Compound, Space group, System, Theory, Remark, Result, measured
rock-salt zinc oxide, -, "-1.5% [111] uniaxial strain, lateral dimensions fixed", r2SCAN+D4, -, εs 21.5, unstrained ZnO (P63mc): static permittivity 8.5 (300 K)
La2NiInO6, P21/c, -, HSE06, -, theoretical bandgap 1.79 eV, -
monoclinic Ba3Pb2MgO8, "Pm, No. 6", -, r²SCAN, -, high-frequency dielectric constant ε∞ (r2SCAN) 4.32, -
MgSb2Se4, C2/m, holes, r2SCAN + spin-orbit coupling, "The undoped crystal's own electrons and holes change the coefficient by 10 μV/K or more up to 10¹⁸ per cm³ at 900 K, and the second set's often at heavier doping and lower temperature too. Those values hang on the gap, and on giving electrons and holes the same relaxation time. r2SCAN usually makes a gap too narrow. HSE06 gives these bands a gap of 1.21 eV", Seebeck coefficient S at T = 600 K and doping concentration 1e+18 cm⁻³ 571 μV K⁻¹; Seebeck coefficient S at T = 600 K and doping concentration 1e+19 cm⁻³ 373 μV K⁻¹; Seebeck coefficient S at T = 600 K and doping concentration 1e+20 cm⁻³ 186 μV K⁻¹; Seebeck coefficient S at T = 600 K and doping concentration 1e+21 cm⁻³ 80 μV K⁻¹, -
monoclinic Zn3Te2Se, "Cc, No. 9", -, r2SCAN and r2SCAN+rVV10, signs depend on the cell's orientation, ionic contribution to the clamped EO tensor element r33 0.20 pm/V; ionic contribution to the clamped EO tensor element r21 0.11 pm/V; ionic contribution to the clamped EO tensor element r62 0.12 pm/V; ionic contribution to the clamped EO tensor element r11 -0.13 pm/V; ionic contribution to the clamped EO tensor element r42 -0.08 pm/V; ionic contribution to the clamped EO tensor element r51 -0.09 pm/V, -
hexagonal Nb4CuGaC2, "P-6m2, No. 187", -, r²SCAN, -, R(450 nm) 49 %; R(550 nm) 48 %; R(633 nm) 48 %; R(650 nm) 49 %, -
trigonal Yb3P6O6N8, "P-3, No. 147", -, HSE06, -, theoretical direct band gap 3.17 eV; theoretical band gap with SOC 2.51 eV; theoretical lowest direct bandgap including spin-orbit interaction 2.51 eV, -
orthorhombic SrCa3S4, "Cmmm, No. 65", electron transport, r2SCAN + spin-orbit coupling, -, maximum power factor divided by relaxation time at 300 K 11 ×10¹⁰ W/(m K² s); maximum power factor divided by relaxation time at 600 K 30 ×10¹⁰ W/(m K² s); maximum power factor divided by relaxation time at 900 K 55 ×10¹⁰ W/(m K² s), -
monoclinic CdZn3Se2STe, "Cm, No. 8", -, TPSSh, -, theoretical bandgap 1.60 eV, -
monoclinic La6GeSe5, "C2/m, No. 12", -, r2SCAN+rVV10, -, elastic modulus c46 26.3 GPa, -
triclinic Ca2Co3O8, "P-1, No. 2", -, r2SCAN+U, -, 1D u_rms(Ca) at 0 K 0.045 Å; 1D u_rms(Co) at 0 K 0.034 Å; 1D u_rms(O) at 0 K 0.052 Å, -
monoclinic Zr4PtSi4, "C2/m, No. 12", -, SCAN, doubtful: it includes the strain energy of another functional's geometry, enthalpy of formation -1.10 eV/atom, -
YNi4Sn, Cmmm, -, LDA, -, mean atomic volume 14.3 Å^3/atom, -
Rb2KCdF5, Immm, -, r²SCAN, -, a-axis electron effective mass 0.51 m_0; me* along c 0.54 m_0; electron effective mass along the b axis 0.55 m_0, -
orthorhombic TiGeO4, "Cmmm, No. 65", "V_O defect, 4h site at (0.2, 0, 0.5)", r2SCAN with HSE06 band edges, further charges may be stable, "ZPL position for hole capture by a center of charge +1 2.70 eV; relaxation energy for hole capture in charge state +1 0.64 eV; mean phonon energy ħω for hole capture at q = +1 80 meV; lower bound to the Huang-Rhys S factor for hole capture at a centre in charge state +1 8.0; ΔEb (classical, nonradiative hole capture, q = +1) 1.67 eV; Eem (radiative h⁺ capture, initial charge +1) 2.06 eV", -
cubic BaAg4In, "F-43m, No. 216", -, r²SCAN, -, electric field gradient Vzz at Ba 0.00 ×10²¹ V/m²; electric field gradient Vzz at Ag -8.52 ×10²¹ V/m²; ηQ(Ag) 0.00; electric field gradient Vzz at In 0.00 ×10²¹ V/m², -
tetragonal HfNb5Mo6, "P4/mmm, No. 123", -, r²SCAN, -, D_calc 9.91 g/cm3; E_compound − E_competing phases 52 meV atom⁻¹; cohesive energy (E_coh) 6.10 eV/atom; DOS at EF 0.78 per eV per atom, -
zircon-type bismuth vanadate, -, Pb_Bi defect, HSE06, -, ε(+/-) − Ev 0.97 eV; Ec − ε(+/-) 2.78 eV, -
trigonal Li2CeP2, "P-3m1, No. 164", absolute temperature 300 K, r²SCAN, -, phonon frequency at 50% of cumulative κ_lat (grain size 100 nm) 88 cm-1; phonon frequency at 90% of cumulative κ_lat (grain size 100 nm) 220 cm-1, -
tetragonal Cs2VF4, "I4/mmm, No. 139", -, r2SCAN+U, -, rms vibrational amplitude of cesium in the c direction at 298 K 0.122 Å; root-mean-square displacement of cesium perpendicular to the c axis at 298 K 0.118 Å; rms vibrational amplitude of vanadium in the c direction at 298 K 0.099 Å; root-mean-square displacement of vanadium perpendicular to the c axis at 298 K 0.083 Å; rms vibrational amplitude of fluorine in the c direction at 298 K 0.124 Å; root-mean-square displacement of fluorine perpendicular to the c axis at 298 K 0.121 Å, -
trigonal K3H2Br, "P-3m1, No. 164", -, r2SCAN+rVV10, -, Br NQCC (absolute value) 37.6 MHz; highest ν_NQR(Br) 18.8 MHz, -
Pm-3m CuAu3(110) on I-42d CuBSe2(101), -, -, r2SCAN+rVV10 with HSE06 band edges, this method failed a lab check: a barrier's change between two metals on one substrate, n-type Schottky barrier 1.66 eV; p-type Schottky barrier 0.684 eV, -
monoclinic CsVP2S7, "C2, No. 5", absolute temperature 300 K, r²SCAN, -, phonon frequency at 50% of cumulative κ_lat (grain size 100 nm) 54 cm-1; phonon frequency at 90% of cumulative κ_lat (grain size 100 nm) 255 cm-1, -
monoclinic BaSr2(BO3)2, "C2/m, No. 12", -, r²SCAN, -, Sr NQCC (absolute value) 46.3 MHz; highest ν_NQR(Sr) 7.72 MHz; electric field gradient Vzz at B 2.66 ×10²¹ V/m²; ηQ(B) 0.15; B NQCC (absolute value) 2.61 MHz; highest ν_NQR(B) 1.31 MHz, -
Na2Ba6Ru2V2O17, P63/mmc, -, r²SCAN, -, G-modulus 40.1 GPa; Young's modulus 103 GPa; Poisson ratio 0.28; D_calc 5.46 g/cm3; K 79.3 GPa; universal anisotropy 0.17, -
Ba on SiGe(001), -, -, r2SCAN with HSE06 band edges, -, n-type Schottky barrier 0.507 eV; p-type Schottky barrier 0.528 eV, -
orthorhombic silver tetraiodozincate, "Pmn21, No. 31", -, r2SCAN+rVV10 shifted to the HSE06 gap, -, refractive index na at 589 nm 2.20; b-axis refractive index at 589 nm 2.22; refractive index along the c axis at 589 nm 2.24, -
rhombohedral Zn2TeSe, "R3m, No. 160", p-type conduction, r2SCAN + spin-orbit coupling, "The undoped crystal's own electrons and holes change the coefficient by 10 μV/K or more up to 10¹⁸ per cm³ at 900 K, and the second set's often at heavier doping and lower temperature too. Those values hang on the gap, and on giving electrons and holes the same relaxation time. r2SCAN usually makes a gap too narrow. HSE06 gives these bands a gap of 1.26 eV", Seebeck coefficient S at T = 300 K and doping concentration 1e+18 cm⁻³ 374 μV K⁻¹; Seebeck coefficient S at T = 300 K and doping concentration 1e+19 cm⁻³ 190 μV K⁻¹; Seebeck coefficient S at T = 300 K and doping concentration 1e+20 cm⁻³ 71 μV K⁻¹; Seebeck coefficient S at T = 300 K and doping concentration 1e+21 cm⁻³ 25 μV K⁻¹, -
tetragonal Mg30ZnVO32, "P4/mmm, No. 123", -, HSE06, -, largest unsigned sphere-projected magnetic moment among vanadium sites 2.22 μ_B, -
Fr2Ni3Se4, Fmmm, -, r2SCAN+rVV10, -, a-axis electron effective mass 0.65 m_0; electron effective mass along the b axis 1.2 m_0; me* along c 2.0 m_0, -
monoclinic CrTi3P4, "P2/m, No. 10", -, PBEsol, not the ground state, average DOS within approximately ±0.2 eV of the Fermi level 0.793 states/eV per atom; spin polarization near the Fermi level 0.65 %; largest atomic spin magnetic moment 1.763 μ_B, -
Ca0.5Sr0.5V3O7, "Pnma, No. 62", substitutionally disordered alloy, r2SCAN+U, -, E_mix 3.4 meV atom⁻¹; symmetric Margules parameter W 0.147 eV per shared site; net spin magnetic moment per atom 0.00 μB per atom; D_calc 3.72 g/cm3; relative volume deviation from Vegard's law -0.4 %, -